| Formula | Symmetry | Functional | Plasma frequency ω<sub>p</sub> [eV] | Root mean square (RMS) electron velocity on the Fermi surface [×10⁵ m/s] | ρ·λ [×10⁻¹⁶ Ω m²] | Lowest plasma frequency ω<sub>p</sub> [eV] | Maximum Drude plasma frequency [eV] | Resistivity × MFP along the best axis [×10⁻¹⁶ Ω m²] |
|---|---|---|---|---|---|---|---|---|
| Zr6Co2Ru | Immm | r2SCAN meta-GGA | 2.17 | 1.91 | 21.6 | 2.14 | 2.19 | 21.5 |